Simulation summary

When RhIr (space group R-3m, rhombohedral) is calculated with TM, the unit cell volume (hexagonal axes, Z = 3) is 83.35 Å³. We ran HSE06 on Al3InZnAs4Se (space group R3m, rhombohedral) and found that its unit cell volume (hexagonal axes) is 722.4 Å³, its number of formula units Z is 3 and its volume per atom is 24.08 Å³. When Ga (space group Cmce, orthorhombic) is calculated with MACE-MPA-0 (machine-learned potential), the cell volume V (8 atoms) is 162.0 Å³. We ran PBE+D3(BJ) on CdZn3Se2STe (space group Cmm2) and found that its cell volume V is 793.7 Å³ and its number of formula units Z is 4. We ran r2SCANh on AgLaO2 (space group R-3m, rhombohedral) and found that its unit cell volume (hexagonal axes, 12 atoms) is 232.7 Å³. When CrInSeF2 (space group P4/mmm, tetragonal) is calculated with r2SCAN, the volume of the unit cell is 88.55 Å³ and the number of atoms in the cell is 5. When RuNpCsS3 (space group P2_1/m, monoclinic) is calculated with r2SCAN+rVV10, the unit cell volume (12 atoms) is 332.9 Å³ and the volume per atom is 27.74 Å³. We ran PBEsol on Ti4HfSc3N8 (space group C2/m, monoclinic) and found that its cell volume (32 atoms) is 327.2 Å³ and its volume per atom is 10.22 Å³. When SnAs (space group I4mm, tetragonal) is calculated with r2SCAN+rVV10, the volume of the conventional unit cell (4 atoms) is 98.20 Å³. We ran r2SCAN on NaAg(CN)2 (space group C2/c) and found that its cell volume (Z = 4) is 411.6 Å³. We ran r2SCAN on Mg7Si4O16H2 (space group C2, monoclinic) and found that its unit-cell volume is 539.4 Å³, its number of formula units Z is 2 and its volume per atom is 9.300 Å³. When Sn3As2S6 (space group P-3, trigonal) is calculated with LDA, the unit-cell volume is 262.5 Å³, the number of atoms in the cell is 11 and the volume per atom is 23.86 Å³. When ScLiRb2Br6 (space group Fm-3m, cubic) is calculated with r2SCAN, the cell volume is 1234 Å³ and the number of atoms in the cell is 40. When Ir3ZrGe4 (space group Pm, monoclinic) is calculated with PBEsol, the volume of the unit cell (Z = 1) is 131.5 Å³. When CsCr2F5 (space group C2/m) is calculated with r2SCAN+U, the unit cell volume (32 atoms) is 543.0 Å³ and the volume per atom is 16.97 Å³. We ran MACE-MPA-0 (machine-learned potential) on Zn3Al3Si2TaO14 (space group P321, trigonal) and found that its unit cell volume (Z = 1) is 254.7 Å³ and its volume per atom is 11.07 Å³. When Sm2MnSbO7 (space group Imma) is calculated with r2SCAN+U, the unit cell volume is 557.9 Å³ and the number of atoms in the cell is 44. We ran r2SCAN+D4 on Mo2AcLaN6 (space group Cm, monoclinic) and found that its unit-cell volume (20 atoms) is 269.4 Å³. When PdCoV6 (space group Pm-3, cubic) is calculated with PBEsol, the unit-cell volume (Z = 1) is 102.1 Å³. We ran HSE06 on In2SrBa2 (space group P-3m1, trigonal) and found that its conventional cell volume is 217.8 Å³, its number of formula units Z is 1 and its volume per atom is 43.55 Å³. We ran r2SCAN on CaGe4O9 (space group C2, monoclinic) and found that its volume of the conventional unit cell is 340.7 Å³, its number of atoms in the cell is 28 and its volume per atom is 12.17 Å³. We ran PET-OMat-S (machine-learned potential) on 2-MnP4 and found that its volume of the unit cell is 145.3 Å³ and its number of formula units Z is 2. When YCaNaF6 (space group P3, trigonal) is calculated with HSE06, the unit cell volume is 110.8 Å³, the number of formula units Z is 1 and the volume per atom is 12.31 Å³. When Pd4Ni2Ge3 (space group Amm2) is calculated with LDA, the cell volume (Z = 2) is 242.2 Å³.